First-principles data

At the r2SCAN+U+rVV10 shifted to the HSE06 gap level, triclinic KCoFe2Cl8 in P1 shows a calculated blueshift of the absorption onset from the bandgap of 0.15 eV, a threshold energy for direct absorption of 10 per micrometer of 3.03 eV, a direct optical absorption coefficient α at λ = 589 nm of 0.00 per μm and an ideal solar cell efficiency for a 0.5 μm thick absorber with direct absorption only of 11.5 %.
According to r2SCAN shifted to the HSE06 gap, monoclinic NaCoNbSe3 in P21/m has a calculated blueshift of the absorption onset from the bandgap of 0.14 eV, a threshold energy for direct absorption of 10 per micrometer of 1.40 eV, a direct optical absorption coefficient α at λ = 589 nm of 26 per μm and an ideal solar cell efficiency for a 0.5 μm thick absorber with direct absorption only of 27.6 %.
According to r2SCAN shifted to the HSE06 gap, Na2LiIrO4 in P2/m has a calculated blueshift of the absorption onset from the bandgap of 0.32 eV, a threshold energy for direct absorption of 10 per micrometer of 2.67 eV, a direct optical absorption coefficient α at λ = 589 nm of 0.00 per μm and an ideal solar cell efficiency for a 0.5 μm thick absorber with direct absorption only of 10.5 %.
At the r2SCAN shifted to the HSE06 gap level, monoclinic Cs3EuF7 in Cm shows a calculated blueshift of the absorption onset from the bandgap of 0.02 eV, a threshold energy for direct absorption of 10 per micrometer of 1.36 eV, a direct optical absorption coefficient α at λ = 589 nm of 2.1 per μm and an ideal solar cell efficiency for a 0.5 μm thick absorber with direct absorption only of 24.7 %.
At the r2SCAN+rVV10 shifted to the HSE06 gap level, tetragonal K2MgSiTe4 in I-42m shows a calculated blueshift of the absorption onset from the bandgap of 0.80 eV, a threshold energy for direct absorption of 10 per micrometer of 3.18 eV, a direct optical absorption coefficient α at λ = 589 nm of 0.00 per μm and an ideal solar cell efficiency for a 0.5 μm thick absorber with direct absorption only of 7.2 %.
At the r2SCAN+rVV10 shifted to the HSE06 gap level, monoclinic Cs2PbPuSe4 in P2/m shows a calculated blueshift of the absorption onset from the bandgap of 0.28 eV, a threshold energy for direct absorption of 10 per micrometer of 1.52 eV, a direct optical absorption coefficient α at λ = 589 nm of 5.6 per μm and an ideal solar cell efficiency for a 0.5 μm thick absorber with direct absorption only of 20.7 %.
According to r2SCAN+U+rVV10 shifted to the HSE06 gap, tetragonal Cs2MoBr2F4 in I4/mmm has a calculated blueshift of the absorption onset from the bandgap of 1.70 eV, a threshold energy for direct absorption of 10 per micrometer of 4.99 eV, a direct optical absorption coefficient α at λ = 589 nm of 0.00 per μm and an ideal solar cell efficiency for a 0.5 μm thick absorber with direct absorption only of 0.2 %.
According to r2SCAN+rVV10 shifted to the HSE06 gap, rhombohedral Ag5I4Cl in R3m has a calculated blueshift of the absorption onset from the bandgap of 0.07 eV, a threshold energy for direct absorption of 10 per micrometer of 3.99 eV, a direct optical absorption coefficient α at λ = 589 nm of 0.00 per μm and an ideal solar cell efficiency for a 0.5 μm thick absorber with direct absorption only of 16.0 %.
At the r2SCAN+U shifted to the HSE06 gap level, Mg14MnCrO16 in Pmmm shows a calculated blueshift of the absorption onset from the bandgap of 0.59 eV, a threshold energy for direct absorption of 10 per micrometer of 2.96 eV, a direct optical absorption coefficient α at λ = 589 nm of 0.00 per μm and an ideal solar cell efficiency for a 0.5 μm thick absorber with direct absorption only of 2.8 %.
According to r2SCAN+rVV10 shifted to the HSE06 gap, orthorhombic KAg2TaSe4 in Ama2 has a calculated blueshift of the absorption onset from the bandgap of 0.23 eV, a threshold energy for direct absorption of 10 per micrometer of 3.02 eV, a direct optical absorption coefficient α at λ = 589 nm of 0.00 per μm and an ideal solar cell efficiency for a 0.5 μm thick absorber with direct absorption only of 8.9 %.
At the r2SCAN+U+rVV10 shifted to the HSE06 gap level, InCrSnCl6 in P312 shows a calculated blueshift of the absorption onset from the bandgap of 0.07 eV, a threshold energy for direct absorption of 10 per micrometer of 2.51 eV, a direct optical absorption coefficient α at λ = 589 nm of 0.00 per μm and an ideal solar cell efficiency for a 0.5 μm thick absorber with direct absorption only of 18.0 %.
According to r2SCAN shifted to the HSE06 gap, orthorhombic Bi2CuSbS5 in Cmc21 has a calculated blueshift of the absorption onset from the bandgap of 0.16 eV, a threshold energy for direct absorption of 10 per micrometer of 2.15 eV, a direct optical absorption coefficient α at λ = 589 nm of 8.6 per μm and an ideal solar cell efficiency for a 0.5 μm thick absorber with direct absorption only of 28.6 %.
According to r2SCAN shifted to the HSE06 gap, monoclinic GdS2 in P21/c has a calculated blueshift of the absorption onset from the bandgap of 1.17 eV, a threshold energy for direct absorption of 10 per micrometer of 2.47 eV, a direct optical absorption coefficient α at λ = 589 nm of 0.048 per μm and an ideal solar cell efficiency for a 0.5 μm thick absorber with direct absorption only of 6.8 %.
At the r2SCAN shifted to the HSE06 gap level, Li2MgHfS4 in I-4m2 shows a calculated blueshift of the absorption onset from the bandgap of 1.00 eV, a threshold energy for direct absorption of 10 per micrometer of 3.32 eV, a direct optical absorption coefficient α at λ = 589 nm of 0.48 per μm and an ideal solar cell efficiency for a 0.5 μm thick absorber with direct absorption only of 11.3 %.
According to r2SCAN shifted to the HSE06 gap + SOC, orthorhombic BiInS in Pnma has a calculated blueshift of the absorption onset from the bandgap of 0.18 eV, a threshold energy for direct absorption of 10 per micrometer of 1.14 eV, a direct optical absorption coefficient α at λ = 589 nm of 26 per μm and an ideal solar cell efficiency for a 0.5 μm thick absorber with direct absorption only of 17.3 %.
According to r2SCAN+rVV10 shifted to the HSE06 gap, rhombohedral CsLaTe2 in R-3m has a calculated blueshift of the absorption onset from the bandgap of 0.52 eV, a threshold energy for direct absorption of 10 per micrometer of 2.83 eV, a direct optical absorption coefficient α at λ = 589 nm of 0.00 per μm and an ideal solar cell efficiency for a 0.5 μm thick absorber with direct absorption only of 6.3 %.